{"formula": "HfTa3C2", "sg": "P-3m1", "xc": "Meep, on r²SCAN", "extinction ratio of the wire grid at 365 nm [dB]": 32.2, "wire-grid polarizer transmittance at 365 nm [%]": 65}
{"formula": "CuGa2O4", "sg": "I4_1/amd", "xc": "Meep, on r²SCAN+U with the gap of HSE06", "extinction ratio of the wire grid at 365 nm [dB]": 3.0, "wire-grid polarizer transmittance at 365 nm [%]": 88}
{"formula": "BaLaMgRuO6", "sg": "F-43m", "xc": "Meep, on r²SCAN with the gap of HSE06", "extinction ratio of the wire grid at 365 nm [dB]": 4.6, "wire-grid polarizer transmittance at 365 nm [%]": 83}
{"formula": "Li16Cu3Ag4AuSb8", "sg": "P-4m2", "xc": "Meep, on r²SCAN+rVV10 with the gap of HSE06", "extinction ratio of the wire grid at 365 nm [dB]": 54.2, "wire-grid polarizer transmittance at 365 nm [%]": 58}